Mo2FeCo3 (space group P6_3/mmc, no. 194) / r2SCAN / EFG Vzz (Mo) 0.23 ×10²¹ V/m² / EFG asymmetry (Mo) 0.00 / Mo quadrupolar coupling magnitude 0.122 MHz / highest Mo NQR frequency 0.037 MHz / EFG Vzz (Fe) -3.81 ×10²¹ V/m² / EFG asymmetry (Fe) 0.00
MgZrNi4 (space group F-43m, no. 216) / r2SCAN / EFG Vzz (Mg) 0.00 ×10²¹ V/m² / EFG Vzz (Zr) 0.00 ×10²¹ V/m² / EFG Vzz (Ni) -3.81 ×10²¹ V/m² / EFG asymmetry (Ni) 0.00 / Ni quadrupolar coupling magnitude 14.9 MHz / highest Ni NQR frequency 7.46 MHz
C14H18Cl2N2O2Pd (space group P2_1/c, no. 14) / r2SCAN+rVV10 / EFG Vzz (N) -3.73 ×10²¹ V/m² / EFG asymmetry (N) 0.78 / N quadrupolar coupling magnitude 1.85 MHz / highest N NQR frequency 1.74 MHz / EFG Vzz (O) 17.3 ×10²¹ V/m² / EFG asymmetry (O) 0.75
K2NiTe2 (space group Immm, no. 71) / r2SCAN+rVV10 / EFG Vzz (K) 1.57 ×10²¹ V/m² / EFG asymmetry (K) 0.34 / K quadrupolar coupling magnitude 2.29 MHz / highest K NQR frequency 1.17 MHz / EFG Vzz (Ni) -11.9 ×10²¹ V/m² / EFG asymmetry (Ni) 0.02
ZnVF6 (space group P-1, no. 2) / r2SCAN+U / EFG Vzz (Zn) -1.91 ×10²¹ V/m² / EFG asymmetry (Zn) 0.22 / Zn quadrupolar coupling magnitude 5.62 MHz / highest Zn NQR frequency 1.67 MHz / EFG Vzz (V) 11.0 ×10²¹ V/m² / EFG asymmetry (V) 0.14
SrLaCuSe3 (space group Pnma) / r2SCAN+rVV10 / EFG Vzz (Sr) -2.46 ×10²¹ V/m² / EFG asymmetry (Sr) 0.40 / Sr quadrupolar coupling magnitude 18.1 MHz / highest Sr NQR frequency 2.98 MHz / EFG Vzz (La) 6.37 ×10²¹ V/m² / EFG asymmetry (La) 0.25
La2YSn2 (space group P4/mbm, no. 127) / r2SCAN / EFG Vzz (La) 6.68 ×10²¹ V/m² / EFG asymmetry (La) 0.16 / La quadrupolar coupling magnitude 33.3 MHz / highest La NQR frequency 7.11 MHz / EFG Vzz (Y) 5.66 ×10²¹ V/m² / EFG asymmetry (Y) 0.00
Na3La2UTe6 (space group C2/m, no. 12) / r2SCAN+rVV10 / EFG Vzz (La) 1.34 ×10²¹ V/m² / EFG asymmetry (La) 0.10 / La quadrupolar coupling magnitude 6.65 MHz / highest La NQR frequency 1.42 MHz